compound  symmetry  theory  remark  magnetic moment per formula unit [μB]
TiVO3  R-3  rSCAN  not the ground state  3.0